Computed values

β-strontium cyanamide (R-3m, no. 166) by optB86b-vdW => unit cell volume (hexagonal axes, Z = 3) 204.4 Å³, volume per atom 17.03 Å³
Cd₂SSe (P3m1, no. 156) by LAK => volume of the conventional unit cell 113.8 Å³, number of atoms in the cell 4, volume per atom 28.45 Å³
LiSrAlP2 (P3m1) by r2SCAN+rVV10 => conventional cell volume 103.6 Å³, number of atoms in the cell 5, volume per atom 20.71 Å³
WLiP₂O₇ (C2, no. 5) by r2SCAN+U => cell volume (Z = 2) 249.3 Å³, volume per atom 11.33 Å³
InBN₂ (P3m1, no. 156) by DFT (r2SCAN) => unit cell volume (4 atoms) 42.00 Å³, volume per atom 10.50 Å³
BaPtSn (P-6m2) by TPSS => cell volume V 88.66 Å³, number of formula units Z 1
intermetallic Mo₂Rh₂Cu (I4mm, no. 107) by SevenNet-0 (machine-learned potential) => volume of the conventional unit cell 145.7 Å³, number of formula units Z 2
HfSnO4 (I-4m2) by vdW-DF3-opt2 => conventional cell volume (Z = 2) 169.3 Å³
TiCuAl3 (P3m1) by EAM (force field) => cell volume V (Z = 1) 87.90 Å³
Zr₆CN₅ (C2/m, no. 12) by SevenNet-0 (machine-learned potential) => volume of the unit cell 298.7 Å³, number of formula units Z 2
CaAl2Si6O16 (P1) by DFT (r2SCAN) => conventional cell volume (Z = 1) 351.2 Å³
KYTe₄ (potassium yttrium telluride) (P4/nbm, no. 125) by r2SCAN+rVV10 => cell volume V 402.0 Å³, number of atoms in the cell 12, volume per atom 33.50 Å³
CaZnO2 (I41/amd) by rigid-ion Morse (force field) => unit cell volume (16 atoms) 185.2 Å³, volume per atom 11.57 Å³
cyclotriborazane (B₃N₃H₁₂) by r2SCAN+rVV10 => volume of the unit cell (Z = 4) 564.5 Å³
AgHg₂GaTe₄ (silver mercury gallium telluride) (Cm, no. 8) by HSE06+D3 => unit cell volume 502.6 Å³, number of atoms in the cell 16
AgCuZnSnSe4 (I-4) by hybrid DFT (HSE06) => unit cell volume (Z = 2) 399.7 Å³